Formula	Symmetry	Functional	Result
Ge₂O₆PbSr	#225	GGA-PBEsol	modulus of rigidity (Hill average) 118.8 GPa; aggregate Young's modulus Y (VRH) 292.3 GPa; elastic modulus C11 297.7 GPa; elastic modulus C12 121.8 GPa; elastic modulus C44 145.3 GPa; Poisson's ratio ν_H in the Hill approximation 0.230
Nb₂Se₉	#15	r²SCAN+rVV10	E_above_hull 0.0 meV atom⁻¹; crystal binding energy relative to isolated atoms 4.03 eV/atom; ρ_calc 5.22 g/cm^3